Computed values

## ErMg(110) [Pm-3m] on top of InTe(110) [Fm-3m]
r²SCAN+rVV10 results
work of interfacial separation: 1.98 J/m²
minimum distance across the interface d<sub>min</sub>: 2.92 Å
V<sub>CPD</sub>: -0.66 eV

## Cu2TeBr6 [R-3]
r²SCAN+rVV10 results
theoretical energy band gap: 1.41 eV

## KRhAu<sub>3</sub>C<sub>6</sub>N<sub>6</sub> [P312]
DFT (PBEsol) results
magnetic moment per atom: 0.05 μB per atom

## DyMn4Al8 [I4/mmm]
DFT (r2SCAN) results
Dy 5d PDOS at E<sub>F</sub> (states/eV/Dy atom): 0.29
Mn 3d PDOS at E<sub>F</sub> (states/eV/Mn atom): 0.51
Al 3p PDOS at E<sub>F</sub> (states/eV/Al atom): 0.12

## Hf-Ni-Au-Al compound Hf<sub>2</sub>Ni<sub>3</sub>AuAl<sub>2</sub> [P3m1]
DFT (r2SCAN) results
real part of the dielectric constant at a wavelength of 633 nm: 8.5
imaginary part of the dielectric function at 633 nm: 11

## TiPt2Al [P4/mmm]
hybrid DFT (HSE06) results
theoretical energy band gap: 0.00 eV

## Hf3Ti7O20 [P2/c]
HSEsol results
theoretical direct band gap: 4.41 eV
theoretical band gap with SOC: 4.38 eV
ρ<sub>calc</sub>: 6.49 g/cm³
signed distance to the hull of all other phases (positive above): 19 meV/atom

## barium chromium niobium oxide (BaCr<sub>2</sub>Nb<sub>2</sub>O<sub>11</sub>) [C2]
r²SCAN+U results
electron density-of-states effective mass: 8.4 m_e
effective density of states in the conduction band at 300 K: 6.1e+20 per cm³
E(next same-spin CB) − E(lowest CB): 0.03 eV
effective mass (holes): 12 m_e
DOS effective mass m*<sub>DOS</sub> (holes): 14 m_e
effective density of states in the valence band at 300 K: 1.3e+21 per cm³

## SrLaAgS3 [P21/m]
r²SCAN+rVV10 shifted to the HSE06 gap results
RI at 589 nm (along c): 2.60
refractive index at 589 nm for light polarized along b: 2.61
refractive index n at 589 nm for polarisation normal to (100): 2.70

## scandium bismuth sulfide (ScBiS<sub>3</sub>) [R3c], uniaxial strain ∥ [1-100]: -1.6%
DFT (r2SCAN) results
strain energy: 1.275 meV/atom
σ (uniaxial, tension positive): -1.069 GPa

## HgGeI<sub>4</sub> [C2/m]
r²SCAN+rVV10 results
Hg 5d orbital occupancy per atom: 10
mercury 5d band centre (filled states only, valence band top at zero): -6.43 eV
Ge 4s orbital occupancy per atom: 2.0
germanium 4s band centre (filled states only, valence band top at zero): -6.47 eV
Ge 4p orbital occupancy per atom: 1.9
I 5p orbital occupancy per atom: 5.3

## Na4Ga3Ge3O12Cl [P-43n]
DFT (r2SCAN) results
effective mass of electrons: 0.46 m_e